First-principles data

Crystal	Functional	Remark	Result
Pm-3m CsPbF3(100) on I4/mmm Ca2ZnN2(001)	r²SCAN+rVV10 with HSE06 band edges	-	valence band offset E_v(CsPbF₃) − E_v(Ca₂ZnN₂) -0.69 eV
CdSiAs₂ (110)/ZnSnP₂ (110) heterostructure	HSE06	not checked against measurements	valence band offset E_v(CdSiAs₂) − E_v(ZnSnP₂) 0.16 eV; conduction band offset E_c(CdSiAs₂) − E_c(ZnSnP₂) -0.10 eV
ScPtSb (110)/MoO₃ (100) heterostructure	r²SCAN+rVV10 with HSE06 band edges	-	valence band offset E_v(ScPtSb) − E_v(MoO₃) 3.18 eV; conduction band offset E_c(ScPtSb) − E_c(MoO₃) 0.75 eV
SnS₂ (0001)/HfS₂ (0001) heterostructure, lattice match 2	r²SCAN+rVV10 with HSE06 band edges	-	valence band offset E_v(SnS₂) − E_v(HfS₂) -0.516 eV; conduction band offset E_c(SnS₂) − E_c(HfS₂) -0.0792 eV
Pm-3m LaAlO3(110) on Pca21 ZrO2(110)	r²SCAN+rVV10 with HSE06 band edges	-	valence band offset E_v(LaAlO₃) − E_v(ZrO₂) 0.28 eV; conduction band offset E_c(LaAlO₃) − E_c(ZrO₂) -0.36 eV
I-42d AgGaTe2(101) on I-42d CdSnAs2(101), fit 2	r²SCAN+rVV10	this method missed its lab check	valence band offset E_v(AgGaTe₂) − E_v(CdSnAs₂) -0.16 eV; conduction band offset E_c(AgGaTe₂) − E_c(CdSnAs₂) 0.45 eV
ZnTe (110)/NbRuSb (110) heterostructure, lattice match 2	r²SCAN+rVV10 with HSE06 band edges	-	valence band offset E_v(ZnTe) − E_v(NbRuSb) -0.426 eV; conduction band offset E_c(ZnTe) − E_c(NbRuSb) 0.614 eV
Si₂N₂O (010)/hexagonal BN (0001) heterostructure	r²SCAN+rVV10 with HSE06 band edges	-	valence band offset E_v(Si₂N₂O) − E_v(BN) -0.839 eV; conduction band offset E_c(Si₂N₂O) − E_c(BN) 0.295 eV
I-42d MgSiAs2(101) on I-42d AgGaSe2(101), fit 3	r²SCAN+rVV10	this method missed its lab check	valence band offset E_v(MgSiAs₂) − E_v(AgGaSe₂) -0.25 eV; conduction band offset E_c(MgSiAs₂) − E_c(AgGaSe₂) 0.37 eV
I-42d ZnGeP2(110) on F-43m GaP(110)	r²SCAN+rVV10	not checked against measurements	valence band offset E_v(ZnGeP₂) − E_v(GaP) 0.13 eV; conduction band offset E_c(ZnGeP₂) − E_c(GaP) -0.24 eV
BP (111)B/hexagonal BN (0001) heterostructure	r²SCAN+rVV10 with HSE06 band edges	-	valence band offset E_v(BP) − E_v(BN) 1.02 eV; conduction band offset E_c(BP) − E_c(BN) -2.55 eV
MgBr₂ (0001)/hexagonal BN (0001) heterostructure	r²SCAN+rVV10 with HSE06 band edges	-	valence band offset E_v(MgBr₂) − E_v(BN) -1.14 eV; conduction band offset E_c(MgBr₂) − E_c(BN) -1.20 eV
Fd-3m ZnRh2O4(111) on P-3m1 Ba3MgNb2O9(0001)	r²SCAN+rVV10 with HSE06 band edges	-	valence band offset E_v(ZnRh₂O₄) − E_v(Ba₃MgNb₂O₉) 1.51 eV; conduction band offset E_c(ZnRh₂O₄) − E_c(Ba₃MgNb₂O₉) 0.183 eV
SrMg₂As₂ (0001)/WSe₂ (0001) heterostructure	r²SCAN+rVV10 with HSE06 band edges	-	valence band offset E_v(SrMg₂As₂) − E_v(WSe₂) 0.951 eV; conduction band offset E_c(SrMg₂As₂) − E_c(WSe₂) 1.39 eV
La₂O₂Se (01-11)/monoclinic BiVO₄ (11-1) heterostructure	r²SCAN+rVV10 with HSE06 band edges	-	valence band offset E_v(La₂O₂Se) − E_v(BiVO₄) 1.56 eV; conduction band offset E_c(La₂O₂Se) − E_c(BiVO₄) 1.68 eV
ZnAl₂O₄ (100)/InP (100) heterostructure, lattice match 2	r²SCAN+rVV10 with HSE06 band edges	-	valence band offset E_v(ZnAl₂O₄) − E_v(InP) -2.66 eV; conduction band offset E_c(ZnAl₂O₄) − E_c(InP) 2.00 eV